Computed values

tetragonal EuMnBi2 (space group No. 139) by r²SCAN+rVV10 => DOS at the Fermi level 0.21 per eV per atom
rhombohedral Cm2Rh3Cu (space group No. 166) by r2SCAN => DOS at the Fermi level 0.80 per eV per atom
ScCrIr2Sb2 (space group Pmn21) by r2SCAN => DOS at the Fermi level 0.61 per eV per atom
orthorhombic BaCa2Pt (space group No. 63) by r2SCAN => DOS at the Fermi level 0.51 per eV per atom
orthorhombic V3W2Mo3 (space group No. 71) by r2SCAN => DOS at the Fermi level 0.47 per eV per atom
orthorhombic Co2Rh3Pt2 (space group No. 65) by r2SCAN => DOS at the Fermi level 0.98 per eV per atom
monoclinic MgAgAu4 (space group No. 12) by r2SCAN => DOS at the Fermi level 0.26 per eV per atom
orthorhombic Sr3NiGa10 (space group No. 47) by r2SCAN => DOS at the Fermi level 0.39 per eV per atom
AgSb3 (space group R-3m) by r²SCAN+rVV10 => DOS at the Fermi level 0.48 per eV per atom
monoclinic Sc2Cr4In3C3 (space group No. 15) by r2SCAN => DOS at the Fermi level 0.29 per eV per atom
orthorhombic Sr2Rh2Ga (space group No. 71) by r2SCAN => DOS at the Fermi level 0.48 per eV per atom